Computed values

compound & space group & method & cell volume [Å³] & number of formula units Z \\
\hline
hexagonal MnCo4Fe & No. 191 & rVV10 & 70.22 & 1 \\